First-principles data

According to N12-SX, MgBeZn$_2$S$_4$ (space group I-42m, No. 121) has a calculated energy gap of 4.39 eV.
According to DFT-HSE06, an In$_6$MoO$_{12}$(0001) slab (space group R-3, No. 148) (terminated by 3 O over 3 O and 3 In, from the bulk band edges) has a valence band maximum below the vacuum level of 8.00 eV.
According to DFT-r2SCAN, W$_5$Nb$_4$ (space group C2/m, No. 12) has a lowest ω$_{opt}$(Γ) (< 0 if imaginary) of 82.45 cm⁻¹.
At the r²SCAN+rVV10 level, Y4ScTe5 (space group I4/mmm) shows an yttrium 4d density of states at the Fermi energy per eV per yttrium atom of 0.69, a scandium 3d density of states at the Fermi energy per eV per scandium atom of 1.00, a tellurium 5s density of states at the Fermi energy per eV per tellurium atom of 0.007 and a tellurium 5p density of states at the Fermi energy per eV per tellurium atom of 0.073.
At the DFT-PBEsol level, LiAg2NbSe4 (space group P-42m) shows a cell volume per atom of 28.4 Å3/atom.
According to DFT-r2SCAN, a CaMgTl(30-32) slab (space group P-62m, No. 189) has an E$_{vac}$ − E$_F$ of 3.28 eV.
According to DFT-r2SCAN, Mg$_6$Rh$_2$Ir (space group P-3m1, No. 164) has a G of 46.3 GPa, a tensile modulus of 118 GPa, a Poisson ratio (ν) of 0.28, a density of 6.08 g/cm3, a B of 87.9 GPa and an A^U of 0.70.
According to r²SCAN+rVV10, Ca3CeTh2P6 (space group C2/m) has a hole effective mass along the b axis of 0.89 m₀, a hole effective mass along [100] of 0.89 m₀ and a m$_h$* (⊥ ab plane) of 1.1 m₀.